DFT results

At the DFT-r2SCAN level, a (001) slab of CaIrIn$_{2}$ (Cmcm, no. 63) shows a γ$_{surf}$ of 1.04 J m-2.
According to DFT-r2SCAN, a (021) slab of imiterite (Ag$_{2}$HgS$_{2}$) (P2$_{1}$/c, no. 14) has a γ$_{surf}$ of 0.31 J m-2.
At the r2SCAN+rVV10 level, a (11$\bar{2}$0) slab of LiGeN (R3m, no. 160) shows a γ$_{surf}$ of 0.94 J m-2.
At the DFT-r2SCAN level, a (001) slab of CoAl$_{6}$ (Cmcm, no. 63) (terminated by a half-occupied layer of Al, with Al beneath) shows a γ$_{surf}$ of 1.17 J m-2.